DFT results

With r2SCAN, we obtain for IrCu6 (space group #166) an average DOS within approximately ±0.2 eV of the Fermi level of 0.380 states/eV per atom.

With WC, we obtain for RuPtGa2 (space group Fm-3m) an average DOS within approximately ±0.2 eV of the Fermi level of 0.413 states/eV per atom.

With PBEsol, we obtain for Ru3CN2 (space group #38) (on the lattice of Ta3CN2) an average DOS within approximately ±0.2 eV of the Fermi level of 0.733 states/eV per atom.

With rVV10, we obtain for Nb2SiC (space group #194) (on the lattice of Nb2GaC) an average DOS within approximately ±0.2 eV of the Fermi level of 0.562 states/eV per atom.

With LDA, we obtain for TaNb3Ni2 (space group Fmm2) an average DOS within approximately ±0.2 eV of the Fermi level of 1.176 states/eV per atom.

Calculations on W6IrNi (space group Pm-3) with r2SCAN yield an average DOS within approximately ±0.2 eV of the Fermi level of 1.131 states/eV per atom.

Calculations on NiCuSn (space group #74) (at 4.5 GPa) with HSE06 yield an average DOS within approximately ±0.2 eV of the Fermi level of 0.321 states/eV per atom.

With PBEsol, we obtain for La3ZnIn2 (space group P4/mmm) an average DOS within approximately ±0.2 eV of the Fermi level of 0.869 states/eV per atom, a modulus of rigidity (Hill average) of 23.14 GPa, a Young's modulus (Voigt–Reuss–Hill average) of 60.46 GPa, a C11 of 67.08 GPa, a C12 of 40.28 GPa and a C13 of 47.09 GPa.

Calculations on GeSi6C (space group P3m1) (on the lattice of SnSi6C) with LDA yield an average DOS within approximately ±0.2 eV of the Fermi level of 0.100 states/eV per atom.